Calculated properties

Formula & Space group & Functional & Result \\
\hline
Mn$_{4}$Co$_{3}$Fe & No. 123 & LDA & volume of the unit cell (8 atoms) 84.62 Å³; volume per atom 10.58 Å³ \\
NaCl$_{3}$ & No. 223 & r²SCAN & volume of the conventional unit cell (Z = 2) 162.8 Å³ \\
GaSe6Br3 & C2/m & r2SCAN+D4 & conventional cell volume 1360 Å³; number of formula units Z 4 \\
Al$_{2}$Se$_{3}$ & No. 167 & PET-OMat-S (machine-learned potential) & unit cell volume (hexagonal axes, 30 atoms) 632.1 Å³ \\
Nb$_{3}$SBr$_{3}$Cl$_{4}$ & No. 156 & r2SCAN+rVV10 & cell volume 257.4 Å³; number of atoms in the cell 11 \\
GeSc$_{2}$Se$_{2}$Te$_{2}$ & No. 119 & GGA-PBEsol & volume of the unit cell 352.6 Å³; number of atoms in the cell 14 \\
ZnCdGa$_{4}$O$_{8}$ & No. 216 & GGA-PBEsol & unit-cell volume 612.7 Å³; number of atoms in the cell 56; volume per atom 10.94 Å³ \\
CoFe & No. 166 & GGA-PBEsol & volume of the unit cell (hexagonal axes) 64.45 Å³; number of atoms in the cell 6; volume per atom 10.74 Å³ \\
CsRbLi$_{2}$Te$_{2}$ & No. 99 & r²SCAN & unit cell volume 205.8 Å³; number of formula units Z 1; volume per atom 34.30 Å³ \\
SrBiMn$_{2}$O$_{6}$ & No. 107 & r²SCAN & conventional cell volume 232.2 Å³; number of formula units Z 2 \\
TiHf & P4/mmm & r2SCAN-L & volume of the conventional unit cell 39.44 Å³; number of formula units Z 1 \\
Ru$_{3}$Rh$_{5}$ & No. 25 & r²SCAN & cell volume 109.1 Å³; number of atoms in the cell 8 \\
Li17RhTa18O36 & P-3m1 & HSEsol & unit cell volume 678.2 Å³; number of atoms in the cell 72 \\
BiGaAsO$_{6}$ & No. 163 & r²SCAN & cell volume (Z = 2) 205.4 Å³; volume per atom 11.41 Å³ \\
TmPdGa & Pnma & r²SCAN & unit cell volume 226.0 Å³; number of atoms in the cell 12; volume per atom 18.83 Å³ \\
Ca2Zr3O8 & C2/m & r²SCAN & unit cell volume 372.1 Å³; number of atoms in the cell 26 \\